With r²SCAN+rVV10, we obtain for Cu4MgLi7Ge4 [#215] a transparency bandwidth above the lowest plasmon energy of 0.48 eV, an energy width of the hyperbolic regime of 0.00 eV, a CIELAB chroma of 56, a L* of 47, a CIE a* of 51 and a CIE b* of -25.
With HSE, we obtain for Be2CsP3O10 [#15] a calculated smallest direct band-gap energy E_g,dir of 7.70 eV and a bandgap calculated with spin–orbit coupling (SOC) of 7.66 eV.
Calculations on Sr5CaAu6 [Immm] with r²SCAN yield a volume-normalised absorption cross-section of a small spherical particle in water over 400–700 nm of 36 μm²/μm³ and a volume-normalised absorption cross-section of a small spherical particle in water over 700–1350 nm of 8.8 μm²/μm³.
Calculations on Sr2Sb2O2Se3 [#12] with r²SCAN + spin-orbit coupling (remark: The undoped crystal's own electrons and holes change the coefficient by 10 μV/K or more up to 10¹⁸ per cm³ at 900 K, and the second set's often at heavier doping and lower temperature too. Those values hang on the gap, and on giving electrons and holes the same relaxation time. r2SCAN usually makes a gap too narrow. HSE06 gives these bands a gap of 1.12 eV) yield an intrinsic Seebeck coefficient at 600 K of -18 uV/K and an intrinsic Seebeck coefficient at 900 K of 22 uV/K.
With r²SCAN, Reuss's bound at 300 K, we obtain for AcAlO3 [Pm-3m] a Reuss bulk modulus K_R at 300 K (r2SCAN) of 193.8 GPa.
With r²SCAN, we obtain for Ti2ReB2 [P4/mbm] a mean Bader charge on titanium atoms of 1.50 e, a mean Bader charge on rhenium atoms of -0.68 e and a mean Bader charge on boron atoms of -1.17 e.
With r²SCAN, we obtain for a neutral vacancy on the Sn sublattice in SnIrNb [#216] (Sn-rich chemical potentials) a defect formation enthalpy ΔH_f of 5.31 eV.
With r²SCAN+rVV10, we obtain for MnV3Ta2 [#166] a ρ of 11.02 g/cm3, an energy relative to the most stable decomposition products of -39 meV per atom, a cohesive energy E_c of 6.02 eV/atom and an electronic DOS g(E_F) of 0.39 per eV per atom.
Calculations on Co2Ni2Ga [R-3m] with r²SCAN yield a mean Bader charge on cobalt atoms of 0.12 e, a mean Bader charge on nickel atoms of -0.25 e and a mean Bader charge on gallium atoms of 0.27 e.
With r²SCAN+rVV10, we obtain for ThAuCsTe3 [#63] a hole effective mass along the a axis of 0.24 m₀, an effective hole mass along the crystallographic c axis of 1.0 m₀ and a m_h* along b of 6.3 m₀.
With r²SCAN, we obtain for IrAcRa2O6 [#12] a Curie point T_c of 250 K, a T_MF of 317 K, a Weiss temperature θ_W of 317 K and a bandwidth of spin-wave excitations of 111 meV.
With r²SCAN-L, we obtain for Sr2RaS3 [#164] a CBM effective mass of 0.46 m₀.
With HSE, we obtain for Ag3LaS3 [#148] an ion-clamped dielectric constant of 6.42, an optical index n of 2.53, a n_max − n_min of 0.069, a below-gap reflectance of 0.188 and an electronic polarizability α_e of 24.7 Å³ per formula unit.
With r²SCAN, we obtain for the Sn 3d core level of Ruddlesden-Popper Sr2SnO4 [I4/mmm] (reference: white tin, in space group 141) a BE relative to the VBM of 484.17 eV, a core-electron binding energy shift (ΔCEBE) of -0.73 eV, an initial-state contribution to the core-level shift of -2.59 eV and a screening contribution to the core-level shift of 1.85 eV.
With HSE, we obtain for cobalt mercury tetraselenocyanate (HgCo(SeCN)4) [#82] a calculated smallest direct band-gap energy E_g,dir of 3.30 eV and a bandgap calculated with spin–orbit coupling (SOC) of 3.06 eV.
With r²SCAN+rVV10, we obtain for ErSm2K3Se6 [#12] a hole effective mass along the a axis of 0.51 m₀, a m_h* along b of 0.51 m₀ and a m_h* (⊥ ab plane) of 2.9 m₀.
Calculations on Eu2HFCl2 [#11] (superlattice with a 2 + 2 repeat) with r²SCAN yield a largest on-site spin moment of 6.590 Bohr magnetons.
Calculations on Mg3Ga2O6 [R3m] (-0.8% biaxial strain in the (0001) plane) with GGA-PBEsol yield a wavenumber of the lowest-lying optical phonon at the Brillouin zone centre (negative if imaginary) of 61.06 cm^-1, an ε_∞ (isotropic average) of 3.626, a zero-frequency electronic refractive index (directional average) of 1.904 and a signed birefringence (n_ε − n_ω) of -0.054.
With GGA-PBEsol, we obtain for a neutral Co antisite on the C site in CuCoLa2C [#123] (30-atom supercell, referenced to the pure elements) a defect formation enthalpy ΔH_f of 2.00 eV.
With r²SCAN+rVV10, we obtain for arsenic dioxide (AsO2) [#2] (absolute temperature 300 K) a frequency at which the normalised accumulated lattice thermal conductivity reaches 50% of 50 cm^-1 and a frequency at which the normalised accumulated lattice thermal conductivity reaches 90% of 169 cm^-1.
Calculations on LaYPdCu [F-43m] with r²SCAN yield a CIELAB lightness of 73, a CIELAB a* of -5, a color parameter b* of 10 and a C* of 11.
Calculations on cubic Al(111)/trigonal ZrSe2(0001) with r²SCAN+rVV10 (remark: this method failed a lab check: work of separation) yield a work of separation per unit area of 0.570 J m-2.
Calculations on LiNa2PS4 [#121] with r²SCAN yield a volume of 19.8 A^3/atom.
With r²SCAN, we obtain for the (10-11) surface of LaNi3Al9 [R32] (ending in Al over Ni, Al and Al) a WF of 4.29 eV.